DFT results

Mg6Ir5Zn [No. 65] / r²SCAN / conventional cell volume: 359.0 Å³ / number of formula units Z: 2 / volume per atom: 14.96 Å³
TaO2F [No. 152] / r²SCAN / cell volume (12 atoms): 179.5 Å³ / volume per atom: 14.96 Å³
Pd5ZnSe [P4/mmm] / r²SCAN / unit cell volume (7 atoms): 109.5 Å³
B2NP [P3m1] / PET-OMAD-S (machine-learned potential) / unit cell volume: 34.71 Å³ / number of formula units Z: 1
K2CuPdF6 [No. 139] / r²SCAN / volume of the unit cell (20 atoms): 285.4 Å³
BaSrNi6 [R-3m] / PBEsol / volume of the conventional unit cell (hexagonal axes): 434.6 Å³ / number of formula units Z: 3
BaNiF4 [No. 36] / HSEsol / unit cell volume (24 atoms): 340.6 Å³
Sr2CoZnO2S2 [No. 156] / r²SCAN / conventional cell volume: 151.5 Å³ / number of formula units Z: 1